Simulation summary

MgLaPd₂Ga (I4̄m2, No. 119) was studied in DFT-HSE06, where its minimum optical phonon frequency ω_min at the Γ point (imaginary modes negative) equals 77.08 cm⁻¹.
Within DFT-HSE06, Eu2H5 (I41/amd) is found to have a calculated E_g (one spin channel) of 2.06 eV.